DFT results

We ran DFT (PBEsol) on AlCo3Pt2 (P2/m) (at the lattice parameters of FeCo3Pt2) and found that its lowest optical phonon at the zone centre (negative if imaginary) is 65.34 cm⁻¹.
We ran r²SCAN shifted to the HSE06 gap + spin-orbit coupling on UO3 (I41/amd) and found that its onset of direct absorption at 1 per μm is 3.56 eV, its calculated onset above band gap is 0.17 eV, its onset of direct absorption at 10 per μm is 4.09 eV, its direct absorption at 589 nm is 0.00 per μm and its efficiency of an ideal solar cell 0.5 μm thick by direct absorption is 1.1 %.
When Ti6ON5 (C2/m) is calculated with DFT (r2SCAN), the volume is 9.6 Å³ per atom.
When Ni(SeO3)2 (P21/c) is calculated with r²SCAN+U, the distance to the next valence band is 0.00 eV.
We ran DFT (r2SCAN) on Pd8Bi2As (P4/mmm) and found that its interband ε2 (3 eV) is 11 and its interband ε2 (5 eV) is 7.0.
We ran DFT (r2SCAN) on perovskite NaOsO3 and found that its net moment is 0.00 μB per atom.
We ran DFT (r2SCAN) on Ta12OsRu3 (I4/mmm) and found that its energy of formation is -0.31 eV per atom.
When KBrCl2 (P63/mmc) (at the lattice parameters of RbBrCl2) is calculated with PBEsol+D4, the lowest optical phonon at the zone centre (negative if imaginary) is 11.18 cm⁻¹, the mean electronic relative permittivity is 2.501, the long-wavelength refractive index (mean over directions) is 1.581 and the birefringence (extraordinary less ordinary index) is 0.534.